Calculated properties

amorphous HfO2–ZrO2 (57 mol% HfO2, 43 mol% ZrO2) | r²SCAN+rVV10 (remark: a learned potential made the glass) | mass per unit volume 7.845 g/cm³ | Young's modulus 153 GPa | ⟨CN_cation⟩ 6.59 | avg. bond length 2.121 angstrom | ΔE_form -3.71 eV per atom
Na2CdPbS2Se2 (Fmm2, #42) | r²SCAN | crystal density 4.130 g/cm³ | average nearest-neighbor distance ⟨dNN⟩ 2.607 angstrom | a 8.259 angstrom | unit cell dimension b 8.475 angstrom | lattice constant c 13.50 angstrom | average Na-site bond length (4 nearest neighbors) 2.787 angstrom
Au2HfS3 (P-3m1, #164) | r²SCAN+rVV10 | crystal density 8.15 g/cm³ | E_hull (compound itself excluded from the hull) 87 meV/atom | crystal binding energy relative to isolated atoms 4.77 eV per atom | total density of states (TDOS) at EF 0.13 per eV per atom
Rb2LaBiS4 (P2/m, #10) | r²SCAN | crystal density 4.497 g/cm³ | average nearest-neighbor distance ⟨dNN⟩ 2.996 angstrom | a 7.336 angstrom | unit cell dimension b 4.244 angstrom | lattice constant c 8.055 angstrom | conventional unit-cell parameter β 107.7 degrees
Th3Tl5 (Cmcm) | r²SCAN | crystal density 12.52 g/cm³ | E_hull (compound itself excluded from the hull) -8 meV/atom | crystal binding energy relative to isolated atoms 3.78 eV per atom | total density of states (TDOS) at EF 0.53 per eV per atom
ScVAl2B8 (P6mm) | r²SCAN | crystal density 3.79 g/cm³ | E_hull (compound itself excluded from the hull) 35 meV/atom | crystal binding energy relative to isolated atoms 5.88 eV per atom | total density of states (TDOS) at EF 0.21 per eV per atom
In4SbS8 (Cm) | r²SCAN+rVV10 | crystal density 4.26 g/cm³
InSnF7 (P2_1, #4) | r²SCAN+rVV10 | crystal density 5.16 g/cm³ | E_hull (compound itself excluded from the hull) 9 meV/atom | crystal binding energy relative to isolated atoms 4.14 eV per atom
Sr3ScInSb4 (C2/m) | r²SCAN | crystal density 5.01 g/cm³ | E_hull (compound itself excluded from the hull) 86 meV/atom | crystal binding energy relative to isolated atoms 3.44 eV per atom
amorphous (SiO2)0.768(TiO2)0.179(B2O3)0.053 | r²SCAN+rVV10 (remark: a learned potential made the glass) | mass per unit volume 2.409 g/cm³ | Young's modulus 58.989 GPa | ⟨CN_cation⟩ 4.000 | avg. bond length 1.642 angstrom | ΔE_form -2.964 eV per atom
amorphous (SiO2)0.497(B2O3)0.181(Al2O3)0.161(ZnO)0.161 | r²SCAN+rVV10 (remark: a learned potential made the glass) | mass per unit volume 2.628 g/cm³ | Young's modulus 65.298 GPa | ⟨CN_cation⟩ 3.855 | avg. bond length 1.662 angstrom | ΔE_form -2.762 eV per atom
tetragonal LaOF (P4/nmm) | r²SCAN | crystal density 5.97 g/cm³ | E_hull (compound itself excluded from the hull) -58 meV/atom | crystal binding energy relative to isolated atoms 6.71 eV per atom [experiment: LaOF (CaF2 type, Fm-3m): density 6 g/cm³ (X-ray density from lattice constants, X-ray diffraction)]
CaMn2As2 (P4/nmm, #129) | r²SCAN (remark: not the ground state) | crystal density 4.815 g/cm³ | average nearest-neighbor distance ⟨dNN⟩ 2.696 angstrom | a 4.525 angstrom | lattice constant c 10.10 angstrom | average distance from the Mn site to its first coordination shell 2.588 angstrom
Ni51Zr49 glass (at.%) | r²SCAN (remark: a learned potential made the glass) | mass per unit volume 7.561 g/cm³ | mean coordination 12.133 | avg. bond length 2.857 angstrom | ΔE_form -0.309 eV per atom
amorphous (HfO2)0.974(La2O3)0.026 | r²SCAN+rVV10 (remark: a learned potential made the glass) | mass per unit volume 9.205 g/cm³ | Young's modulus 140.301 GPa | ⟨CN_cation⟩ 6.419 | avg. bond length 2.123 angstrom | ΔE_form -3.725 eV per atom
TiV2O7 (Pa-3, #205) | r²SCAN+U | crystal density 2.76 g/cm³ | E_hull (compound itself excluded from the hull) -17 meV/atom
Be6PbGe5P12 (P1, #1) | r²SCAN | crystal density 3.83 g/cm³ | E_hull (compound itself excluded from the hull) 44 meV/atom | crystal binding energy relative to isolated atoms 3.86 eV per atom
BaC2 (C2/c, #15) | r²SCAN | crystal density 3.837 g/cm³ | average nearest-neighbor distance ⟨dNN⟩ 1.824 angstrom | a 7.544 angstrom | unit cell dimension b 4.817 angstrom | lattice constant c 8.078 angstrom | conventional unit-cell parameter β 107.9 degrees [experiment: BaC2 (tetragonal, I4/mmm): density 3.895 g/cm³ (X-ray)]
Au3Al (C2/m) | r²SCAN | crystal density 15.2 g/cm³
Al4GeC4 (P63mc) | r²SCAN | crystal density 3.64 g/cm³ | E_hull (compound itself excluded from the hull) 118 meV/atom | crystal binding energy relative to isolated atoms 5.47 eV per atom
K2Ba3Hf2O5ClF5 (P4mm, #99) | r²SCAN+rVV10 | crystal density 5.68 g/cm³ | E_hull (compound itself excluded from the hull) 33 meV/atom | crystal binding energy relative to isolated atoms 5.96 eV per atom
Ta3Fe2Si (P-3m1, #164) | r²SCAN | crystal density 12.73 g/cm³ | E_hull (compound itself excluded from the hull) 233 meV/atom | crystal binding energy relative to isolated atoms 6.44 eV per atom | total density of states (TDOS) at EF 0.66 per eV per atom
MgAs2I2 (R-3m, #166) | rev-vdW-DF2 | crystal density 4.70 g/cm³ | E_hull (compound itself excluded from the hull) 100 meV/atom | total density of states (TDOS) at EF 0.01 per eV per atom
Hf3ZnO (Cmcm, #63) | r²SCAN+rVV10 | crystal density 12.79 g/cm³ | E_hull (compound itself excluded from the hull) 32 meV/atom | crystal binding energy relative to isolated atoms 6.18 eV per atom | total density of states (TDOS) at EF 0.51 per eV per atom